Formula & Case & Theory & Remark & σ of the vertical level E − EV over sites, q = -1 → 0 [eV] & σ of the vertical level E − EV over sites, q = -2 → -1 [eV] \\
\hline
Si–N glass (42.9 at.% Si and 57.1 at.% N) & substitutional Ag on the Si site & DFT-HSE06 & this method missed its lab check in oxides; a learned potential made the glass; only 3 of 6 sites gave a value & 0.09 & 0.04 \\